{"compound": "Sc3CuSe", "space_group": "C2/m", "method": "r²SCAN", "resistivity times mean free path along worst axis [×10⁻¹⁶ Ω m²]": 77.5}
{"compound": "monoclinic Ca2TaNbN4", "space_group": "No. 10", "method": "r²SCAN", "resistivity times mean free path along worst axis [×10⁻¹⁶ Ω m²]": 22.2}
{"compound": "rhombohedral Ba3Mg7Zn2", "space_group": "No. 166", "method": "r²SCAN", "resistivity times mean free path along worst axis [×10⁻¹⁶ Ω m²]": 26.6}
{"compound": "tetragonal LaPdCuSb2", "space_group": "No. 129", "method": "r²SCAN", "resistivity times mean free path along worst axis [×10⁻¹⁶ Ω m²]": 29.1}
{"compound": "tetragonal TiFeNi6", "space_group": "No. 123", "method": "r²SCAN", "resistivity times mean free path along worst axis [×10⁻¹⁶ Ω m²]": 17.6, "spin polarisation of current [%]": 16}
{"compound": "tetragonal ScHfAu2", "space_group": "No. 123", "method": "r²SCAN", "resistivity times mean free path along worst axis [×10⁻¹⁶ Ω m²]": 9.67}
{"compound": "ScAg4Zn5", "space_group": "P4/mmm", "method": "r²SCAN", "resistivity times mean free path along worst axis [×10⁻¹⁶ Ω m²]": 13.5}
{"compound": "orthorhombic Sc5In6", "space_group": "No. 71", "method": "r²SCAN", "resistivity times mean free path along worst axis [×10⁻¹⁶ Ω m²]": 32.4, "spin polarisation of current [%]": -26}